Calculations on V4Co4Si3Ge [P-43m] with DFT (PBEsol) yield a cell volume of 156.0 Å³, a number of atoms in the cell of 12 and a volume per atom of 13.00 Å³.
Calculations on AlTi4N3 MAX phase with B3LYP yield a unit cell volume of 181.9 Å³, a number of atoms in the cell of 16 and a volume per atom of 11.37 Å³.
With PET-OMAD-S (machine-learned potential), we obtain for Hf3N4 [C2/m] a unit-cell volume (Z = 2) of 180.2 Å³.
Calculations on LiAc2InS5 [Cmc21] with r2SCAN meta-GGA yield a unit-cell volume of 854.3 Å³ and a number of formula units Z of 4.
With DFT-LDA, we obtain for PdAuSn4 [P4/mmm] a cell volume of 137.6 Å³ and a number of formula units Z of 1.
Calculations on LaSbS2Br2 [P21/c] with DFT-LDA yield a volume of the unit cell of 1251 Å³ and a number of formula units Z of 8.
With PET-OMAD-S (machine-learned potential), we obtain for B11 TiAu a unit cell volume (Z = 2) of 65.58 Å³ and a volume per atom of 16.40 Å³.
Calculations on Tb3Ni6Al2 [Im-3m] with r2SCAN meta-GGA yield a cell volume (44 atoms) of 699.6 Å³.